Ga2GeO5 (Cmcm, #63), Ge_Ga defect, at the chemical potential limit most favorable to the defect / r2SCAN with HSE06 band edges (remark: further charges may be stable) / formation energy (E_F = E_g/2) -0.85 eV
potassium lanthanum protactinium selenide K2LaPaSe4 (P2/m, #10) / r2SCAN+rVV10 / magnetic moment at the La site 0.07 μ_B / magnetic moment at the Pa site 1.40 μ_B